Computed values

[HSE06] orthorhombic copper vanadium oxide CuV2O6 [Amm2] (remark: another spin order may be lower): net magnetic moment = 1.00 μB/formula unit
[PBEsol] HfMnFe [Imma]: net magnetic moment = 2.1 μB/formula unit
[r2SCAN0] Th3P4-type La3Se4: net magnetic moment = 0.00 μB/formula unit
[r2SCAN+rVV10] trigonal indium tin sulfide In2Sn2S5 [P-3m1]: net magnetic moment = 0.00 μB/formula unit
[r2SCAN] orthorhombic CsTa9W4GaBi4 [Pmmm]: net magnetic moment = 0.00 μB/formula unit
[rev-vdW-DF2] hexagonal titanium telluride TiTe3 [P63/mcm]: net magnetic moment = 0.00 μB/formula unit
[r2SCAN+rVV10] tetragonal intermetallic LiCu4Zn8 [I4/mmm]: net magnetic moment = 0.00 μB/formula unit
[HSE06] triclinic lithium copper phosphide LiCu3P8 [P-1]: net magnetic moment = 0.00 μB/formula unit
[r2SCAN+U] Sr3NiFe2O9 [P-3m1]: net magnetic moment = 8.34 μB/formula unit
[r2SCAN] HfCo6Ga6 [Immm]: net magnetic moment = 0.00 μB/formula unit
[PBE] cubic rubidium molybdenum oxide RbMo2O6 [Fd-3m] (remark: another spin order may be lower): net magnetic moment = 0.91 μB/formula unit
[PBE] OsAl [Pm-3m]: net magnetic moment = 0.00 μB/formula unit
[PBEsol+SOC] tetragonal intermetallic CoPt3 [P4/mmm]: net magnetic moment = 2.65 μB/formula unit
[r2SCAN] trigonal Ti2Nb3W5Si8N22 [P3m1]: net magnetic moment = 0.00 μB/formula unit
[r2SCAN] orthorhombic barium zirconium oxide Ba3ZrO5 [Pnma]: net magnetic moment = 0.00 μB/formula unit
[HSE06] trigonal Pb2MnSe2Te [P3m1] (remark: another spin order may be lower): net magnetic moment = 5.00 μB/formula unit